First-principles data

crystal  space group  system  method  remark  result
Mn(SO₄)₂  C2/m, no. 12  calculated at 300 K  r2SCAN+U+rVV10  -  upper cut-off frequency enclosing 50% of the integrated spectral thermal conductivity κ(ω) 78 cm⁻¹; upper cut-off frequency enclosing 90% of the integrated spectral thermal conductivity κ(ω) 341 cm⁻¹
La₄RhCu  P2₁/m, no. 11  -  r2SCAN  -  E_form -0.33 eV atom⁻¹
a-Sc₀.₈Si₀.₂O₀.₉₇N₀.₄₂/GaN heterojunction  -  -  r2SCAN with hybrid band edges  a learned potential made the glass  hole barrier height 0.048 eV
Y6WO12  R-3  Y vacancy  r2SCAN with HSE06 band edges  -  E_ZPL (electron capture, initial charge -2) 2.65 eV; structural relaxation energy after a defect of charge -2 captures an electron 1.20 eV; mean phonon energy ħω for electron capture at q = -2 49 meV; lower bound on the Huang–Rhys factor S for electron capture in charge state -2 24.3; classical energy barrier to non-radiative electron capture by the defect in charge state -2 0.44 eV; PL peak position for radiative electron capture by the -2 charge state 1.45 eV
BaZn₂Sn₂  I4/mmm, no. 139  119Sn Mössbauer spectrum  r2SCAN  -  Sn IS vs. CaSnO₃ or SnO₂ 2.25 mm/s; ΔEQ(Sn) 1.70 mm/s; Sn-site Vzz -20.5 ×10²¹ V/m²; asymmetry parameter of the electric field gradient at Sn 0.00
ZnGaNOF6  Pnma  element: N  the Bethe-Salpeter equation for an X-ray absorption spectrum (on r2SCAN's bands)  -  BSE absorption cross-section at the first N K-edge peak 10.53 Mb
SrIr₂O₄  P2₁/m, no. 11  temperature: 300  HSE06  -  lattice thermal conductivity along the most conductive direction at 300 K from the Boltzmann transport equation with HSE06 30.88 W/mK; orientation-averaged phonon thermal conductivity at 300 K excluding phonon-isotope scattering (BTE with the HSE06 hybrid functional) 22.71 W/mK; four-phonon scattering fraction for heat-carrying phonons at 300 K (BTE, HSE06) 6.0 %; HSE06 BTE mean free path Λ50 at 50% thermal conductivity accumulation at 300 K 51.0 nm; a-axis lattice thermal conductivity at 300 K (BTE, HSE06) 30.87 W/mK; b-axis lattice thermal conductivity at 300 K (HSE06, phonon BTE) 29.11 W/mK
Sr2ZnSn2OS6  P-421m  -  revPBE+D3  -  E_form -1.26 eV atom⁻¹
ordered Cu₄Se₁.₅S₁.₅  R3̄m, no. 166  -  r2SCAN  -  average volume of copper atoms by Bader partitioning 13.8 Å^3; average volume of selenium atoms by Bader partitioning 22.1 Å^3; average volume of sulfur atoms by Bader partitioning 22.3 Å^3
LiScIrSb  F4̄3m, no. 216  -  r2SCAN  -  E_form -0.88 eV atom⁻¹
BiCuW2O8  P-1  holes  r2SCAN + spin-orbit coupling  The undoped crystal's own electrons and holes change the coefficient by 10 μV/K or more up to 10¹⁸ per cm³ at 600 K and up to 10¹⁹ at 900 K, and the second set's often at heavier doping and lower temperature too. Those values, of which some even have their sign reversed, hang on the gap, and on giving electrons and holes the same relaxation time. r2SCAN usually makes a gap too narrow. HSE06 gives these bands a gap of 1.81 eV; The holes are so heavy that they may hop rather than move in bands, which the calculation assumes  300 K Seebeck coefficient when doped to 1e+18 carriers per cubic centimeter 722 μV K⁻¹; 300 K Seebeck coefficient when doped to 1e+19 carriers per cubic centimeter 524 μV K⁻¹; 300 K Seebeck coefficient when doped to 1e+20 carriers per cubic centimeter 326 μV K⁻¹; 300 K Seebeck coefficient when doped to 1e+21 carriers per cubic centimeter 131 μV K⁻¹
TlBiCoCl₆  P312, no. 149  -  r2SCAN+U+rVV10  -  absolute value of the spin moment μS at the Co site (SOC included) 2.68 Bohr magnetons; net spin magnetic moment including spin–orbit interaction 3.00 μB per formula unit